Calculations on CoFeSc6 (space group I4/mmm) with r²SCAN yield a C_abs/V of a small sphere in water (400–700 nm) of 16 μm²/μm³ and a C_abs/V of a small sphere in water (700–1350 nm) of 6.1 μm²/μm³.
Calculations on Sn2Rh4YCa (space group P-6m2) with r²SCAN yield a C_abs/V of a small sphere in water (400–700 nm) of 20 μm²/μm³ and a C_abs/V of a small sphere in water (700–1350 nm) of 5.6 μm²/μm³.
With r²SCAN, we obtain for DyAu2Al2 (space group P4/nmm) a C_abs/V of a small sphere in water (400–700 nm) of 24 μm²/μm³ and a C_abs/V of a small sphere in water (700–1350 nm) of 5.4 μm²/μm³.
Calculations on SnNbHf2 (space group P4/mmm) with r²SCAN yield a C_abs/V of a small sphere in water (400–700 nm) of 12 μm²/μm³ and a C_abs/V of a small sphere in water (700–1350 nm) of 5.0 μm²/μm³.
With r²SCAN, we obtain for Pd3RuY4 (space group P4/mmm) a C_abs/V of a small sphere in water (400–700 nm) of 27 μm²/μm³ and a C_abs/V of a small sphere in water (700–1350 nm) of 5.6 μm²/μm³.
With r²SCAN, we obtain for Zr2CoZn3 (space group R-3m) a C_abs/V of a small sphere in water (400–700 nm) of 17 μm²/μm³ and a C_abs/V of a small sphere in water (700–1350 nm) of 4.5 μm²/μm³.
With r²SCAN, we obtain for Ir2ZrHfCa (space group I-4m2) a C_abs/V of a small sphere in water (400–700 nm) of 15 μm²/μm³ and a C_abs/V of a small sphere in water (700–1350 nm) of 7.7 μm²/μm³.
With r²SCAN, we obtain for Cu2PS4 (space group I-42m) a C_abs/V of a small sphere in water (400–700 nm) of 3.1 μm²/μm³ and a C_abs/V of a small sphere in water (700–1350 nm) of 11 μm²/μm³.
Calculations on Nb5Hf (space group Cmmm) with r²SCAN yield a C_abs/V of a small sphere in water (400–700 nm) of 16 μm²/μm³ and a C_abs/V of a small sphere in water (700–1350 nm) of 3.2 μm²/μm³.
Calculations on Ta2Nb2C3 (space group C2/m) with r²SCAN yield a C_abs/V of a small sphere in water (400–700 nm) of 12 μm²/μm³ and a C_abs/V of a small sphere in water (700–1350 nm) of 4.7 μm²/μm³.
With r²SCAN, we obtain for PdRh2YB (space group P4/mmm) a C_abs/V of a small sphere in water (400–700 nm) of 12 μm²/μm³ and a C_abs/V of a small sphere in water (700–1350 nm) of 2.5 μm²/μm³.
With r2SCAN+rVV10, we obtain for Sr2AgAu4Sb3 (space group P-4m2) a C_abs/V of a small sphere in water (400–700 nm) of 14 μm²/μm³ and a C_abs/V of a small sphere in water (700–1350 nm) of 7.4 μm²/μm³.
With r²SCAN, we obtain for Sr2Ag4In3Al (space group P-4m2) a C_abs/V of a small sphere in water (400–700 nm) of 34 μm²/μm³ and a C_abs/V of a small sphere in water (700–1350 nm) of 4.1 μm²/μm³.
Calculations on MgAu6Sn (space group P4/mmm) with r²SCAN yield a C_abs/V of a small sphere in water (400–700 nm) of 21 μm²/μm³ and a C_abs/V of a small sphere in water (700–1350 nm) of 3.0 μm²/μm³.
With r²SCAN, we obtain for Ni5YSi2 (space group Immm) a C_abs/V of a small sphere in water (400–700 nm) of 21 μm²/μm³ and a C_abs/V of a small sphere in water (700–1350 nm) of 4.4 μm²/μm³.
Calculations on Mg2LaSr (space group P4/mmm) with r²SCAN yield a C_abs/V of a small sphere in water (400–700 nm) of 26 μm²/μm³ and a C_abs/V of a small sphere in water (700–1350 nm) of 6.5 μm²/μm³.
Calculations on Au5La (space group F-43m) with r²SCAN yield a C_abs/V of a small sphere in water (400–700 nm) of 19 μm²/μm³ and a C_abs/V of a small sphere in water (700–1350 nm) of 5.4 μm²/μm³.
With r²SCAN, we obtain for Sn2CuPdMg2Li2 (space group P-4m2) a C_abs/V of a small sphere in water (400–700 nm) of 6.3 μm²/μm³ and a C_abs/V of a small sphere in water (700–1350 nm) of 12 μm²/μm³.
Calculations on ordered SrIn1.5Ga2.5 (space group P-4m2) with r²SCAN yield a C_abs/V of a small sphere in water (400–700 nm) of 11 μm²/μm³ and a C_abs/V of a small sphere in water (700–1350 nm) of 4.2 μm²/μm³.
Calculations on Ga5Sn4 (space group I4/mmm) with r²SCAN yield a C_abs/V of a small sphere in water (400–700 nm) of 3.4 μm²/μm³ and a C_abs/V of a small sphere in water (700–1350 nm) of 1.1 μm²/μm³.
With r²SCAN, we obtain for YCaSi4 (space group Immm) a C_abs/V of a small sphere in water (400–700 nm) of 19 μm²/μm³ and a C_abs/V of a small sphere in water (700–1350 nm) of 4.0 μm²/μm³.
With r²SCAN, we obtain for Cu2MgBaSi2 (space group P-3m1) a C_abs/V of a small sphere in water (400–700 nm) of 15 μm²/μm³ and a C_abs/V of a small sphere in water (700–1350 nm) of 11 μm²/μm³.
With r²SCAN, we obtain for Ti5Nb2 (space group C2/c) a C_abs/V of a small sphere in water (400–700 nm) of 12 μm²/μm³ and a C_abs/V of a small sphere in water (700–1350 nm) of 4.0 μm²/μm³.
With r²SCAN, we obtain for Zn3Pt (space group Pmmn) a C_abs/V of a small sphere in water (400–700 nm) of 22 μm²/μm³ and a C_abs/V of a small sphere in water (700–1350 nm) of 3.0 μm²/μm³.
With r²SCAN, we obtain for GaNiTi (space group P63/mmc) a C_abs/V of a small sphere in water (400–700 nm) of 14 μm²/μm³ and a C_abs/V of a small sphere in water (700–1350 nm) of 4.4 μm²/μm³.
With r²SCAN, we obtain for RhCu3Al6 (space group P3m1) a C_abs/V of a small sphere in water (400–700 nm) of 11 μm²/μm³ and a C_abs/V of a small sphere in water (700–1350 nm) of 7.0 μm²/μm³.
Calculations on Pt6MnY (space group P4/mmm) with r²SCAN yield a C_abs/V of a small sphere in water (400–700 nm) of 10 μm²/μm³ and a C_abs/V of a small sphere in water (700–1350 nm) of 5.1 μm²/μm³.
Calculations on IrLa3S2 (space group I4/mmm) with r2SCAN+rVV10 yield a C_abs/V of a small sphere in water (400–700 nm) of 14 μm²/μm³ and a C_abs/V of a small sphere in water (700–1350 nm) of 14 μm²/μm³.
Calculations on Pt5RhSc2 (space group Pbam) with r²SCAN yield a C_abs/V of a small sphere in water (400–700 nm) of 7.9 μm²/μm³ and a C_abs/V of a small sphere in water (700–1350 nm) of 5.4 μm²/μm³.
With r²SCAN, we obtain for fluorite-type Al2Pt a C_abs/V of a small sphere in water (400–700 nm) of 45 μm²/μm³ and a C_abs/V of a small sphere in water (700–1350 nm) of 1.6 μm²/μm³.
With r²SCAN, we obtain for BiZn4Pd15 (space group P4/mmm) a C_abs/V of a small sphere in water (400–700 nm) of 15 μm²/μm³ and a C_abs/V of a small sphere in water (700–1350 nm) of 4.6 μm²/μm³.
With r²SCAN, we obtain for C15b Ni4MgGd a C_abs/V of a small sphere in water (400–700 nm) of 20 μm²/μm³ and a C_abs/V of a small sphere in water (700–1350 nm) of 4.1 μm²/μm³.